ScTaC2 [R-3m] by r2SCAN meta-GGA → unit cell volume (hexagonal axes) 140.4 Å³, number of formula units Z 3, volume per atom 11.70 Å³
Sr2CuMnO3S [P4/nmm] by r2SCAN meta-GGA → unit cell volume 234.7 Å³, number of atoms in the cell 16
tetragonal aluminum vanadium oxide (Al2VO4) [P4_122] by r2SCAN meta-GGA → unit cell volume 266.3 Å³, number of atoms in the cell 28
tetragonal Ag2HgSiSe4 [I-42m] by r²SCAN+rVV10 → unit cell volume 406.6 Å³, number of atoms in the cell 16
orthorhombic niobium carbide (Nb3C4) [Immm] by DFT (PBEsol) → unit cell volume (Z = 2) 142.3 Å³
orthorhombic NiPdCu8In2 intermetallic [Immm] by vdW-DF2 → unit cell volume 366.7 Å³, number of formula units Z 2
orthorhombic SeO2 [Ibam] by r²SCAN+rVV10 → unit cell volume 1874 Å³, number of atoms in the cell 120, volume per atom 15.62 Å³
hexagonal BaAgBi intermetallic [P6_3/mmc] by r²SCAN+rVV10 → unit cell volume (6 atoms) 196.3 Å³
monoclinic Cd3HgSeS2Te [Cm] by HSE06 hybrid DFT → unit cell volume 459.5 Å³, number of formula units Z 2, volume per atom 28.72 Å³
hexagonal lanthanum thallium oxide (LaTlO3) [P6_3/mmc] by DFT-LDA → unit cell volume 161.3 Å³, number of atoms in the cell 10
triclinic SiGeN2O [P1] by DFT (PBEsol) → unit cell volume (10 atoms) 123.0 Å³
Mn2AlAs [P21] by PET-OMat-S (machine-learned potential) → unit cell volume 107.5 Å³, number of formula units Z 2